DFT results

| crystal | space group | functional | result |
|---|---|---|---|
| Sc4SiTe | No. 15 | DFT-r2SCAN | nearest-neighbour bond length d(Sc–Si) 2.78 angstrom; nearest-neighbour bond length d(Sc–Te) 2.98 angstrom |
| K2CePuS4 | No. 10 | r2SCAN+rVV10 | nearest-neighbour bond length d(Pu–S) 2.83 angstrom; nearest-neighbour bond length d(Ce–S) 2.86 angstrom; nearest-neighbour bond length d(K–S) 3.19 angstrom |
| LaY5S6 | No. 12 | DFT-r2SCAN | nearest-neighbour bond length d(Y–S) 2.71 angstrom; nearest-neighbour bond length d(La–S) 2.87 angstrom |
| SrCaAuSi3 | No. 69 | DFT-r2SCAN | shortest Si–Si bond length 2.32 angstrom; nearest-neighbour bond length d(Au–Si) 2.43 angstrom; nearest-neighbour bond length d(Ca–Si) 3.23 angstrom; nearest-neighbour bond length d(Sr–Au) 3.30 angstrom |
| MnHf5N6 | C2/m | DFT-r2SCAN | nearest-neighbour bond length d(Hf–N) 2.23 angstrom; nearest-neighbour bond length d(Mn–N) 2.26 angstrom |
| SrMn2AsP | No. 107 | DFT-r2SCAN | nearest-neighbour bond length d(Mn–P) 2.43 angstrom; nearest-neighbour bond length d(Mn–As) 2.53 angstrom; nearest-neighbour bond length d(Sr–P) 3.34 angstrom |
| K3Na2AlF9 | No. 164 | DFT-r2SCAN | nearest-neighbour bond length d(Al–F) 1.81 angstrom; nearest-neighbour bond length d(Na–F) 2.18 angstrom; nearest-neighbour bond length d(K–F) 2.86 angstrom |
| Ti2Au3Zn | P-3m1 | DFT-r2SCAN | nearest-neighbour bond length d(Ti–Au) 2.65 angstrom; nearest-neighbour bond length d(Au–Zn) 2.67 angstrom |
| Hf2Zr3Zn | P4/mmm | DFT-r2SCAN | nearest-neighbour bond length d(Zr–Zn) 2.92 angstrom; nearest-neighbour bond length d(Hf–Zr) 3.14 angstrom |
| NiRu3Al4 | No. 47 | DFT-r2SCAN | nearest-neighbour bond length d(Ru–Al) 2.49 angstrom; nearest-neighbour bond length d(Ni–Al) 2.56 angstrom |
| Ca2PdN | No. 63 | DFT-r2SCAN | nearest-neighbour bond length d(Ca–N) 2.39 angstrom; shortest Pd–Pd bond length 2.71 angstrom |
| Ca3La2Ag4 | No. 164 | DFT-r2SCAN | shortest Ag–Ag bond length 2.91 angstrom; nearest-neighbour bond length d(Ca–Ag) 3.09 angstrom; nearest-neighbour bond length d(La–Ag) 3.12 angstrom |
| RaCdOSe | P63mc | r2SCAN+rVV10 | nearest-neighbour bond length d(Cd–O) 2.11 angstrom; nearest-neighbour bond length d(Ra–O) 2.63 angstrom; nearest-neighbour bond length d(Cd–Se) 2.70 angstrom |
| Y2MgNiO6 | No. 14 | r2SCAN+U | nearest-neighbour bond length d(Ni–O) 1.87 angstrom; nearest-neighbour bond length d(Mg–O) 2.02 angstrom; nearest-neighbour bond length d(Y–O) 2.25 angstrom |
| Sc8IrPd2 | No. 12 | DFT-r2SCAN | nearest-neighbour bond length d(Sc–Pd) 2.62 angstrom; nearest-neighbour bond length d(Sc–Ir) 2.72 angstrom |
| C26H22N4O2 | No. 2 | r2SCAN+rVV10 | nearest-neighbour bond length d(H–O) 1.01 angstrom; nearest-neighbour bond length d(C–H) 1.08 angstrom; nearest-neighbour bond length d(C–N) 1.34 angstrom; nearest-neighbour bond length d(C–O) 1.35 angstrom; shortest C–C bond length 1.38 angstrom |